Simulation summary

r²SCAN predicts that Au4Sn (C2/m) has a first-neighbor distance r(Au–Sn) of 2.90 Å and a shortest Au–Au distance of 2.91 Å.
HSE06 + SOC gives p-type carriers in monoclinic Ca₃AsP (P2₁/c) a Seebeck coefficient α for a doping density of 1e+18/cm³ at 900 K of 704 uV/K, a Seebeck coefficient α for a doping density of 1e+19/cm³ at 900 K of 506 uV/K, a Seebeck coefficient α for a doping density of 1e+20/cm³ at 900 K of 313 uV/K and a Seebeck coefficient α for a doping density of 1e+21/cm³ at 900 K of 148 uV/K.
r²SCAN+rVV10 gives monoclinic BaSrVS₄ (P2₁/m) a root-mean-square displacement of Ba along one axis at 0 K of 0.042 Å, a root-mean-square displacement of Sr along one axis at 0 K of 0.049 Å, a root-mean-square displacement of V along one axis at 0 K of 0.045 Å and a root-mean-square displacement of S along one axis at 0 K of 0.060 Å.
r²SCAN+U predicts that KLiMnO2 (C2/m) (at 300 K) has a median group velocity of heat-carrying phonons along the direction of highest thermal conductivity of 1.8 km s⁻¹ and a median τ_ph (heat carriers, highest-κ direction) of 2.1 ps.
r²SCAN gives monoclinic Sr₆Pd₂PtN (P2₁/c) a mean Bader atomic volume of strontium of 22.4 Å³, a mean Bader atomic volume of palladium of 47.0 Å³, a mean Bader atomic volume of platinum of 44.1 Å³ and a mean Bader atomic volume of nitrogen of 22.9 Å³.
r²SCAN+rVV10 predicts that Sr2ScGaTe5 (Cmc21) has a density of states effective mass for electrons of 0.75 m₀, an effective density of states in the conduction band at room temperature of 1.6e+19 cm⁻³, an energy distance from the lowest conduction band to the next of 0.23 eV, a valence-band hole effective mass of 0.95 m₀, a density-of-states mass m_d* for holes of 1.6 m₀ and an effective density of states in the valence band at room temperature of 5.3e+19 cm⁻³.
r²SCAN predicts that orthorhombic Pt₂Cu₃Ga (Pmm2) has an ω_p of 5.76 eV, an rms Fermi velocity ⟨v_F²⟩^(1/2) of 8.22 ×10⁵ m/s, a ρλ of 12.3 ×10⁻¹⁶ Ω m², a lowest free-carrier plasma energy of 5.17 eV, a ħω_p (max) of 6.19 eV and a ρλ product along the best axis of 10.8 ×10⁻¹⁶ Ω m².
HSE predicts that SrCaS2 (R-3m) has a calculated smallest direct gap of 4.11 eV.